Computed values

Task: estimate the r2SCAN meta-GGA result for Ba3MgNp2O9 (P-3m1, trigonal).
Answer: E above hull 35 meV/atom, crystal binding energy relative to isolated atoms 6.07 eV atom⁻¹, calculated density 7.55 g/cm3 and E_form (SOC) -3.286 eV atom⁻¹

Q: What does r2SCAN meta-GGA give for ZrAg5 (C2/m)?
A: The enthalpy of formation is 0.02 eV atom⁻¹.

Q: What does r2SCAN meta-GGA give for RbRhIO6 (P312, trigonal)?
A: The electric field gradient V_zz at Rb is -7.00 ×10²¹ V/m², the EFG asymmetry parameter η at the Rb site is 0.09, the absolute value of the nuclear quadrupole coupling constant of rubidium is 22.6 MHz, the position of the highest-frequency peak in the rubidium NQR spectrum is 11.3 MHz, the electric field gradient V_zz at Rh is -16.7 ×10²¹ V/m² and the EFG asymmetry parameter η at the Rh site is 0.35.

Task: estimate the r2SCAN meta-GGA result for Rb3TaCl2F6 (C2/m, monoclinic).
Answer: enthalpy of formation -3.03 eV atom⁻¹

Q: What does HSE06+D3(BJ) give for C6Cl2Sb2S4 (P2_1/c, monoclinic)?
A: The electronic DOS in a window of about ±0.4 eV centered on the Fermi energy is 0.054 states/eV per atom.

Task: estimate the r2SCAN meta-GGA result for TiAuIn (P6_3/mmc, hexagonal).
Answer: mean atoms-in-molecules (AIM) basin volume for Ti 11.1 Å^3, mean atoms-in-molecules (AIM) basin volume for Au 25.0 Å^3 and mean atoms-in-molecules (AIM) basin volume for In 19.4 Å^3

Task: estimate the r2SCAN meta-GGA result for Mo4Mn (I4/m, tetragonal).
Answer: atomic volume 15.3 Å³/atom

Task: estimate the SCAN result for ZnFeP2O7 (P1, triclinic) (remark: doubtful: it includes the strain energy of another functional's geometry).
Answer: formation energy referenced to the C2/m phases of Fe2P2O7 and Zn2P2O7 -19.65 meV/atom

Task: estimate the r2SCAN+rVV10 result for Ba2HBr2F (P-4m2, tetragonal) (at a temperature of 300 K).
Answer: size of cubic forces relative to harmonic forces in per cent for classical thermal motion 20, four-phonon scattering as a percentage of all scattering of heat-carrying phonons 18 and coherences' conductivity κ_C as a percentage of total lattice thermal conductivity 3

Task: estimate the DFT (PBEsol) result for wurtzite indium phosphide (-1.6% axial strain in the [11-20] direction).
Answer: minimum optical phonon frequency ω_min at the Γ point (imaginary modes negative) 49.30 cm^-1

Task: estimate the r2SCAN shifted to the HSE06 gap result for calcium magnesium oxide (CaMgO2) (Pnma, orthorhombic).
Answer: refractive index along the a axis at 589 nm 1.81, index of refraction along b at a wavelength of 589 nm 1.83 and n_c(589 nm) 1.80

Q: What does r2SCAN meta-GGA give for Ca3Ga2Ge4 (C2/m)?
A: The 4s orbital population per Ga atom (occupied states) is 1.1, the occupied Ga 4s band center relative to the Fermi level is -7.14 eV, the 4p orbital population per Ga atom (occupied states) is 2.2, the occupied Ga 4p band center relative to the Fermi level is -4.40 eV, the 4s orbital population per Ge atom (occupied states) is 1.5 and the occupied Ge 4s band center relative to the Fermi level is -8.67 eV.

Q: What does r2SCAN+rVV10 give for Cs3Sc2NpS6 (C2/m)?
A: The E above hull is 14 meV/atom, the crystal binding energy relative to isolated atoms is 4.82 eV atom⁻¹ and the calculated density is 4.69 g/cm3.

Task: estimate the r2SCAN meta-GGA result for Na3Ca3AlP4 (P63mc).
Answer: max. polar LO freq. 435 cm^-1

Task: estimate the r2SCAN with HSE06 band edges result for Ti vacancy in Ti2FePtSb2 (I-42d).
Answer: ZPL energy for hole capture by the -3 charge state 0.97 eV, Franck–Condon shift for hole capture at charge -3 0.22 eV, mean phonon energy ħω for hole capture at q = -3 28 meV and PL peak position for radiative hole capture by the -3 charge state 0.75 eV

Q: What does r2SCAN meta-GGA give for the (201) surface of YSc3O6 (Ia-3) (ending in O over ScO, Sc and 4 O)?
A: The O surface-atom displacement along the outward normal, referenced to the slab center is 0.01 Å.

Q: What does r2SCAN meta-GGA give for UPtSn (P-62m, hexagonal)?
A: The worst-axis ρ_0λ is 41.4 ×10⁻¹⁶ Ω m².

Task: estimate the r2SCAN meta-GGA result for Hf4AuGaN2 (P-6m2).
Answer: real part of the dielectric constant at a wavelength of 633 nm -1.7 and Im(ε) at 633 nm 22

Task: estimate the r2SCAN meta-GGA result for a (100)-oriented surface of Ag4ZnIn2 (C2/m, monoclinic) (11.6 Å thick layer).
Answer: work function 3.95 eV

Q: What does r2SCAN meta-GGA give for Sc2Hf2BiSb (I4mm, tetragonal)?
A: The worst-axis ρ_0λ is 21.9 ×10⁻¹⁶ Ω m².

Q: What does r2SCAN meta-GGA give for Ca5PtAu4 (P4/mmm)?
A: The abs. cross section per particle volume (small sphere in water, 400–700 nm) is 36 μm²/μm³ and the abs. cross section per particle volume (small sphere in water, 700–1350 nm) is 7.4 μm²/μm³.

Q: What does r2SCAN meta-GGA give for Mg3Cu4P4 (Immm, orthorhombic)?
A: The ω_p is 2.76 eV, the root mean square (RMS) electron velocity on the Fermi surface is 4.54 ×10⁵ m/s, the λ × ρ_0 is 31.2 ×10⁻¹⁶ Ω m², the minimum plasma energy ħω_p is 2.17 eV, the maximum Drude plasma frequency is 3.14 eV and the ρλ product along the best axis is 24.7 ×10⁻¹⁶ Ω m².

Q: What does r2SCAN meta-GGA give for SrCa(CO3)2 (Pmc2_1, orthorhombic) (at a temperature of 300 K)?
A: The median group velocity of heat-carrying phonons is 2.6 km s⁻¹.

Q: What does r2SCAN+rVV10 give for the BaB2O4 (11-20) (R3c)/InSe (0001) (R3m) interface?
A: The separation work is 0.28 J/m^2, the shortest film–substrate distance is 2.99 Å and the interfacial dipole energy is -0.36 eV.

Q: What does r2SCAN and r2SCAN+rVV10 give for Hf2Sb2S7 (Imm2, orthorhombic) (remark: has imaginary modes)?
A: The high-frequency dielectric constant ε_∞ is 8.36, the refractive index is 2.89, the birefringence Δn is 0.908, the reflectance in the transparent region below the gap is 0.236, the electronic dipole polarizability is 47.4 Å³ per formula unit and the max. polar LO freq. is 382 cm^-1.

Task: estimate the r2SCAN+U result for SrMo(BO3)2 (R-3, rhombohedral).
Answer: mean Mo spin moment together with the spin it induces in its surroundings 2 Bohr magnetons

Task: estimate the r2SCAN meta-GGA result for Sr2Ca6Ru (Fm-3m, cubic).
Answer: spectral reflectance R(λ) at 450 nm 63 %, spectral reflectance R(λ) at 550 nm 57 %, spectral reflectance R(λ) at 633 nm 59 % and spectral reflectance R(λ) at 650 nm 59 %

Q: What does DFT (PBEsol) give for FeRu3Al4 (P4/mmm, tetragonal) (cell parameters taken from FeNi3Al4)?
A: The calculated bandgap energy is 0.00 eV.

Q: What does r2SCAN meta-GGA give for Ni2PtCu5 (I4/mmm, tetragonal)?
A: The magnetic moment per atom is 0.06 Bohr magnetons per atom.

Task: estimate the r2SCAN meta-GGA result for Sc2RuGa (P4/mmm, tetragonal).
Answer: unscreened plasma energy of the conduction electrons 4.82 eV, smallest principal value of unscreened ħω_p 4.48 eV, lowest-energy plasmon 13.73 eV, total solar absorptance of an opaque surface 46 %, visible light transmittance of a 10 nm film 23 % and spectral extent of optical hyperbolicity 0.00 eV

Q: What does r2SCAN meta-GGA give for cubic Laves phase YPt2?
A: The abs. cross section per particle volume (small sphere in water, 400–700 nm) is 11 μm²/μm³ and the abs. cross section per particle volume (small sphere in water, 700–1350 nm) is 5.1 μm²/μm³.

Task: estimate the r2SCAN meta-GGA result for Sc8P3Te4Se (R-3m, rhombohedral).
Answer: nearest-neighbour Sc–P distance 2.61 Å, nearest-neighbour Sc–Se distance 2.73 Å and nearest-neighbour Sc–Te distance 2.92 Å